Simulation summary

KCuSi4O9 (space group C2/m); PBEsol; magnetic moment per formula unit: 0.00 μB
Ni₆Co₈AlRu (space group I4/mmm); r²SCAN (remark: another spin order may be lower); magnetic moment per formula unit: 19.31 μB
Na3NiSb2 (space group Ibam); PBE; magnetic moment per formula unit: 0.00 μB
HfIr (space group Cmcm); r²SCAN; magnetic moment per formula unit: 0.00 μB